hexagonal Ru₃CaB₂ (space group P6/mmm, hexagonal) | SevenNet-l3i5 (machine-learned potential) | lowest zone-centre optic mode frequency (negative when imaginary) 103.5 cm^-1